Simulation summary

Cu₂Sc₃F₁₅ (copper scandium fluoride) (space group P2/m, #10) was studied in r2SCAN meta-GGA, where its net magnetic moment equals 0.00 μB per formula unit. NaMnAlAs₂ (sodium manganese aluminum arsenide) (space group Pmm2, #25) was studied in r2SCAN meta-GGA, where its net magnetic moment equals 0.00 μB per formula unit. CsTlCl2 (space group Imma) was studied in r2SCAN+rVV10, where its net magnetic moment equals 0.00 μB per formula unit. Within r2SCAN+rVV10, Os₂SbO₆ (space group P-31m, #162) is found to have a net magnetic moment of 0.00 μB per formula unit. CaAs2O6 (space group C2/c) was studied in HSE06 hybrid DFT, where its net magnetic moment equals 0.00 μB per formula unit. KSn4Se8 (space group R-3m) was studied in r2SCAN meta-GGA, where its net magnetic moment equals 0.00 μB per formula unit. Within rVV10, PuSb₂ (plutonium antimonide) (space group Cmce, #64) (remark: other calculations of this phase find no net moment) is found to have a net magnetic moment of 5.00 μB per formula unit. the Co-Ni-Ag compound Co₈NiAg (space group P3m1, #156) was studied in OFR2 (remark: another spin order may be lower), where its net magnetic moment equals 14.11 μB per formula unit. MgNiP₂O₇ (space group P1, #1) was studied in r2SCAN+U (remark: the magnetic order is undecided), where its net magnetic moment equals 0.40 μB per formula unit. SmCoSi₂ (samarium cobalt silicide) (space group Cmcm, #63) was studied in r2SCAN meta-GGA (remark: 4f moments left out), where its net magnetic moment equals 0.00 μB per formula unit. TmPd₂Si₂ (thulium palladium silicide) (space group I4/mmm, #139) was studied in DFT (PBE) (remark: 4f moments left out), where its net magnetic moment equals 0.00 μB per formula unit. Mn2CoPtNi12 (space group I4/mmm) was studied in DFT (PBEsol) (remark: another spin order may be lower), where its net magnetic moment equals 15.62 μB per formula unit.